DFT results

FeRuRh10 (C2/m)
functional: GGA-PBEsol
remark: not the ground state
total magnetic moment: 3.09 μB/formula unit

Ge1 Mn1 Sr1 (P4/nmm)
functional: r²SCAN
magnetic moment: 0.00 μB per formula unit

Cu1 Lu2 S4 Tl1 (Cmcm)
functional: r²SCAN+rVV10
magnetic moment: 0.00 μB per formula unit

Pt5 Pu1 (F-43m)
functional: r²SCAN
magnetic moment: 0.00 μB per formula unit

Ba1 Ce2 O4 (Cmcm)
functional: HSE
remark: other calculations of this phase find no net moment
total magnetic moment: 2.00 μB/formula unit

B1 Li1 N4 Si2 (Pc)
functional: r²SCAN
magnetic moment per formula unit: 0.00 μB

Ag4 Al3 La2 Mg1 (P-4m2)
functional: r²SCAN
net moment per formula unit: 0.35 μB

O6 Tc1 Te2 (Pmmn)
functional: r²SCAN
magnetic moment: 0.00 μB/formula unit